Simulation summary

With DFT (r2SCAN), we obtain for intermetallic Mg3ZnGa2 in Ibam a real part of the dielectric constant at a wavelength of 633 nm of 0.97 and an imaginary part of the dielectric function at 633 nm of 53.